Simulation summary

| crystal | space group | case | functional | calculated band gap [eV] |
|---|---|---|---|---|
| Bi3TeSe3 | P21/m, monoclinic | (010) slab, film thickness 8.1 Å | HSE06 hybrid DFT | 0.90 |
| Ba2In5P5 | Pnma | - | r2SCAN+rVV10 | 0.59 |
| SrMg3H8 | Pm-3m | - | r2SCAN meta-GGA | 0.00 |
| YAg3Sb2 | P-3m1 | on the lattice of LaAg3Sb2 | HSE06 hybrid DFT | 0.15 |